Calculated properties

Calculations on triclinic C10H34N4Na2O22P4 in P-1, No. 2 with HSE06+D3 (remark: doubtful: the cell isn't fully relaxed) yield a conventional cell volume (Z = 1) of 660.4 Å³ and a volume per atom of 8.689 Å³.

With DFT-PBEsol, we obtain for orthorhombic MgZn2O3 in Immm, No. 71 a conventional cell volume (Z = 2) of 126.1 Å³ and a volume per atom of 10.51 Å³.

With r2SCAN+rVV10, we obtain for monoclinic In2SnSe4 in C2/m, No. 12 a conventional cell volume of 377.3 Å³, a number of atoms in the cell of 14 and a volume per atom of 26.95 Å³.

With DFT-r2SCAN, we obtain for trigonal W2Ru7Co in P3m1, No. 156 a conventional cell volume of 137.8 Å³, a number of atoms in the cell of 10 and a volume per atom of 13.78 Å³.

Calculations on hexagonal ScVB4 in P6/mmm, No. 191 with PET-MAD-S 1.6 (machine-learned potential) yield a conventional cell volume (6 atoms) of 52.91 Å³ and a volume per atom of 8.818 Å³.

With DFT-PBEsol, we obtain for tetragonal Al2SbAs in P4/mmm, No. 123 a conventional cell volume (4 atoms) of 82.91 Å³.

With DFT-r2SCAN, we obtain for elpasolite Cs2NaGdBr6 a conventional cell volume (40 atoms) of 1478 Å³ and a volume per atom of 36.95 Å³.

With MACE-MPA-0 (machine-learned potential), we obtain for monoclinic ZrHf2O6 in Cm, No. 8 a conventional cell volume of 240.3 Å³, a number of formula units Z of 2 and a volume per atom of 13.35 Å³.

Calculations on monoclinic Ru2PtNiAl4 in Pm, No. 6 with MACE-MPA-0 (machine-learned potential) (remark: doubtful: it relaxed to a cell whose proportions differ from the given one's by over 8%) yield a conventional cell volume of 117.3 Å³ and a number of formula units Z of 1.

With DFT-r2SCAN, we obtain for LiRh2P2 in I4/mmm a conventional cell volume of 146.2 Å³ and a number of atoms in the cell of 10.

Calculations on tetradymite Bi2Te2S in R-3m with DFT-PBE yield a conventional cell volume (hexagonal axes) of 513.4 Å³ and a number of formula units Z of 3.

Calculations on monoclinic MgSnN2 in Cm, No. 8 with DFT-HSE06 yield a conventional cell volume (Z = 4) of 222.2 Å³ and a volume per atom of 13.89 Å³.